Calculated properties

We ran MACE-MPA-0 (machine-learned potential) on tetragonal TaRhCoZn (I-4m2) (under 10 GPa pressure) and found that its wavenumber of the lowest-lying optical phonon at the Brillouin zone centre (negative if imaginary) is 133.1 cm⁻¹. We ran r²SCAN+D4 on orthorhombic InAl$_3$Sb$_4$ (Pmm2) and found that its wavenumber of the lowest-lying optical phonon at the Brillouin zone centre (negative if imaginary) is 47.93 cm⁻¹, its mean electronic dielectric constant ε$_∞$ is 11.01 and its isotropically averaged refractive index n(λ → ∞) is 3.318.